Calculated properties

Calculations on an InₓGa₁₋ₓAs (x = 0.4375)/Al₀.₅₆₂₅Ga₀.₄₃₇₅As₀.₆₈₇₅Sb₀.₃₁₂₅ heterostructure, coherently strained to (001)-oriented In₀.₂₅Al₀.₇₅As with HSE06 with spin–orbit coupling yield an E_c(Al₀.₅₆₂₅Ga₀.₄₃₇₅As₀.₆₈₇₅Sb₀.₃₁₂₅) - E_c(In₀.₄₃₇₅Ga₀.₅₆₂₅As) of 0.872 eV, an E_v(In₀.₄₃₇₅Ga₀.₅₆₂₅As) - E_v(Al₀.₅₆₂₅Ga₀.₄₃₇₅As₀.₆₈₇₅Sb₀.₃₁₂₅) of -0.0461 eV, a computed band gap E_g of In₀.₄₃₇₅Ga₀.₅₆₂₅As of 0.743 eV and a computed band gap E_g of Al₀.₅₆₂₅Ga₀.₄₃₇₅As₀.₆₈₇₅Sb₀.₃₁₂₅ of 1.57 eV.
With HSE06 with spin–orbit coupling, we obtain for an InₓGa₁₋ₓAs (x = 0.125)/Al₀.₀₆₂₅Ga₀.₉₃₇₅As₀.₅₆₂₅P₀.₄₃₇₅ heterostructure, coherently strained to (001)-oriented GaAs an E_c(Al₀.₀₆₂₅Ga₀.₉₃₇₅As₀.₅₆₂₅P₀.₄₃₇₅) - E_c(In₀.₁₂₅Ga₀.₈₇₅As) of 0.423 eV, an E_v(In₀.₁₂₅Ga₀.₈₇₅As) - E_v(Al₀.₀₆₂₅Ga₀.₉₃₇₅As₀.₅₆₂₅P₀.₄₃₇₅) of 0.223 eV, a computed band gap E_g of In₀.₁₂₅Ga₀.₈₇₅As of 1.09 eV and a computed band gap E_g of Al₀.₀₆₂₅Ga₀.₉₃₇₅As₀.₅₆₂₅P₀.₄₃₇₅ of 1.73 eV.